TiRhIrAl (space group P4mm, no. 99) was studied in MACE-MPA-0 (machine-learned potential), where its heat of formation equals -0.95 eV per atom.
SnReS3Se (space group P3m1, no. 156) was studied in vdW-DF, where its heat of formation equals -0.33 eV per atom.
B2 ScMg was studied in PBEsol, where its heat of formation equals -0.03 eV per atom.
Mg3Ga2Al4 (space group P-62m) was studied in r²SCAN, where its heat of formation equals -0.07 eV per atom.
chromium diantimonide (space group Pnnm, no. 58) was studied in PBE, where its heat of formation equals 0.05 eV per atom.
Within r²SCAN, KLa2Pt3As3 (space group P3m1, no. 156) is found to have a heat of formation of -1.16 eV per atom.
Within r2SCAN+rVV10, Au2BrCl (space group Cmm2) is found to have a heat of formation of -0.20 eV per atom.
RbNaEuNbO5 (space group P4/nmm, no. 129) was studied in r²SCAN, where its heat of formation equals -2.75 eV per atom.
CsInH2 (space group Cmcm, no. 63) was studied in r²SCAN, where its heat of formation equals -0.26 eV per atom.
Within PBE, NdPdBi (space group F-43m) (remark: not the ground state) is found to have a heat of formation of -0.88 eV per atom.
Within r²SCAN, Zr5BeSn3 (space group P63/mcm) is found to have a heat of formation of -0.62 eV per atom.
Within r²SCAN, RbLa2F7 (space group P6_3/mmc, no. 194) is found to have a heat of formation of -4.15 eV per atom.